CaAl2O4 (P21/c) by r2SCAN shifted to the HSE06 gap => RI at 589 nm (vibration direction 13° from a) 1.65, refractive index along the b axis at 589 nm 1.66, principal index of refraction at λ = 589 nm with vibration direction 18° from c 1.67; vs experimental value: refractive index = 1.643 (at 589 nm)
hexagonal Zr₃Ti₃Ge₂Sb (P-62m) by HISS => average volume per atom 18.6 Å^3/atom
tetragonal CdAs₂ (I4₁22), substitutional Sr impurity at the Cd site (SrCd), on 1 of 16 sublattice sites by LDA (remark: doubtful: it includes the strain energy of another functional's geometry) => energy of substitution -1.86 eV
tetragonal Ru₅Pt₄ (I4/mmm) by r2SCAN (remark: metallic, and in good metals electrons carry most of the heat) => bulk/shear modulus ratio 1.79, longitudinal acoustic velocity 5.65 km s⁻¹, transverse wave speed c_T 3.20 km s⁻¹, mean sound speed 3.55 km s⁻¹, T_D 436 K, minimum lattice thermal conductivity κ_min 1.1 W m⁻¹ K⁻¹
monoclinic Sr₂V₂O₇ (C2/m), substitutional Si impurity at the vanadium site (Si(V)) by HSE06 => (0/-) CTL above the VBM 1.65 eV, (0/-) CTL below the CBM 3.24 eV
monoclinic W₃N₅ (Cm) by r2SCAN => E_f -0.49 eV atom⁻¹
hexagonal ScMg₃Zr₃ (P6₃/m) by r2SCAN => bare intraband plasma frequency ħω_p 2.12 eV, minimum unscreened plasma energy over polarizations 1.86 eV, lowest plasmon frequency 13.21 eV, LSPR quality factor −ε′/ε″ (λ = 633 nm) 0.02, opaque-surface solar absorptance α_sol 40 %, T_vis of a 10 nm film 20 %
α-Al₂O₃, complex of a substitutional Hf impurity at the Al site and a substitutional F impurity at the O site (HfAl–FO) by r2SCAN => (2+/+) CTL above the VBM 5.17 eV, (+/0) CTL above the VBM 5.63 eV, (0/-) CTL above the VBM 5.79 eV, (-/2-) CTL above the VBM 6.49 eV